Calculated properties

trigonal AgTaTeO₆ (space group P3̄1c), electrons in the conduction band; r2SCAN + SOC (remark: The undoped crystal's own electrons and holes change the coefficient by 10 μV/K or more up to 10¹⁸ per cm³ at 900 K, and the second set's often at heavier doping and lower temperature too. Those values hang on the gap, and on giving electrons and holes the same relaxation time. r2SCAN usually makes a gap too narrow. HSE06 gives these bands a gap of 2.26 eV); Seebeck coefficient at 900 K (doping 1e+18 per cm³) -575 μV/K; Seebeck coefficient at 900 K (doping 1e+19 per cm³) -454 μV/K; Seebeck coefficient at 900 K (doping 1e+20 per cm³) -258 μV/K; Seebeck coefficient at 900 K (doping 1e+21 per cm³) -75 μV/K